Simulation summary

compound	symmetry	method	total magnetic moment per atom [μ_B/atom]
Pb₂Mn₃(HPO₄)₂(PO₄)₂	P2₁/c	r2SCAN+U	0.00